With PBEsol, at the ground state's structure, we obtain for KGd3O2NBr3 (Fmmm) an estimated depth of Ce³⁺'s 5d level below the conduction band of -0.21 eV. With r2SCAN+U, at the ground state's structure, we obtain for orthorhombic Lu₂BeO₄ (#62) an estimated depth of Ce³⁺'s 5d level below the conduction band of 0.11 eV. Calculations on triclinic LaLu(BO₃)₂ (#2) with r2SCAN+U, at the ground state's structure yield an estimated depth of Ce³⁺'s 5d level below the conduction band of 1.10 eV. With r2SCAN+U, at the ground state's structure, we obtain for tetragonal La₅LuSi₁₂N₂₂ (#104) an estimated depth of Ce³⁺'s 5d level below the conduction band of 0.70 eV.